First-principles data

| formula | symmetry | theory | result |
|---|---|---|---|
| ordered Ge0.625Si0.375 | P3m1 | PET-MAD-S 1.6 (machine-learned potential) | unit cell volume 174.4 Å³; number of atoms in the cell 8; volume per atom 21.80 Å³ |
| Ag3AsO4 | P-43n | LAK | volume of the conventional unit cell 244.8 Å³; number of atoms in the cell 16 |
| Y2S2Se | Immm | WC | cell volume V 267.7 Å³; number of atoms in the cell 10 |
| CdIn4As4Te | I-4 | r2SCAN+rVV10 | volume of the unit cell 588.6 Å³; number of formula units Z 2; volume per atom 29.43 Å³ |